Ti2LaCaO5N (Pc, No. 7); Meep, on r²SCAN with the gap of HSE06; metalens zone efficiency at 532 nm 68 %
Na2ZrSe2S (C2/m); r²SCAN shifted to the HSE06 gap; calculated onset–gap separation (E_onset − E_gap) 0.39 eV; direct absorption onset at α = 10 μm⁻¹ 2.71 eV; coefficient of direct absorption for 589 nm light 0.00 per μm; ideal PCE at 0.5 μm absorber thickness (direct transitions only) 9.6 %
Fe2Y2B2C (C2/m, No. 12); r2SCAN; largest sphere-integrated spin magnetic moment 0.63 μ_B
diamond cubic silicon (Fd-3m, No. 227), defect pair of a substitutional Zn dopant and a substitutional B dopant; HSE06 (remark: another spin is within 0.1 eV); total magnetisation (charge state 0) 1 μ_B
NaBr(100)/Te(10-10); r²SCAN+rVV10; work of separation W_sep 0.192 J/m²; minimum interfacial distance 3.54 Å; potential step due to the interface dipole -0.0729 eV
PdCoP (P4/nmm, No. 129); r2SCAN; absorption cross section per unit volume of a small sphere in water from 400 to 700 nm 14 μm²/μm³; absorption cross section per unit volume of a small sphere in water from 700 to 1350 nm 5.6 μm²/μm³
TlLiS (P4/nmm, No. 129), N-for-S substitution; HSE06; triple donor level (+2/+3) above Ev 0.48 eV; triple donor level (+2/+3) below Ec 1.03 eV; acceptor level (-1/0) above Ev 0.98 eV; acceptor level (-1/0) below Ec 0.53 eV
Sr3Ba3S2Se4 (Cm, No. 8); HSE06; volume 32.5 Å³/atom
SnCo2Sc2 (Cmmm, No. 65); r²SCAN with spin–orbit coupling; m_orb(Sc) for M ∥ b -0.005 μ_B; m_orb(Co) for M ∥ b 0.057 μ_B; Co orbital moment for magnetization along the c axis 0.053 μ_B
PbIrRbH6 (P3m1, No. 156); r2SCAN; hull distance 28 meV per atom; crystal binding energy relative to isolated atoms 2.95 eV per atom; volumetric mass density 6.32 g/cm^3; formation energy E_f calculated with spin–orbit coupling (SOC) -0.183 eV per atom
VCrAgO4 (P-1, No. 2); r²SCAN+U; volumetric mass density 5.79 g/cm^3; ΔE vs. competing phases 45 meV per atom
Co2VO7P (Cm, No. 8); r²SCAN+U and HSE06; frequency of the strongest IR mode 801 1/cm; integrated intensity of the strongest infrared absorption band 1755 km/mol; total infrared absorption intensity 11180 km/mol; highest polar longitudinal optical phonon frequency 1155 1/cm
Al8Pd4Sr (I4/mmm, No. 139); r2SCAN; G-modulus 73.0 GPa; Young's modulus E 182 GPa; Poisson ratio (ν) 0.25; volumetric mass density 5.64 g/cm^3; bulk modulus under hydrostatic loading 119 GPa; universal elastic anisotropy (AU) 0.18
Al3TiZr12 (P4/mmm, No. 123); r2SCAN; minimum zirconium–aluminum bond distance d_min 3.09 Å; nearest-neighbour Zr–Zr distance 3.09 Å; minimum zirconium–titanium bond distance d_min 3.10 Å
SnGe6Si (P3m1); r2SCAN (remark: without LO-TO splitting); maximum zone-center phonon frequency (no LO-TO splitting) 367 1/cm
Pt6Ca2Ge (C2/m, No. 12); r2SCAN; 3d-projected local density of states at the Fermi level per eV per calcium atom 0.11; 5d-projected local density of states at the Fermi level per eV per platinum atom 0.30; 4s-projected local density of states at the Fermi level per eV per germanium atom 0.037; 4p-projected local density of states at the Fermi level per eV per germanium atom 0.25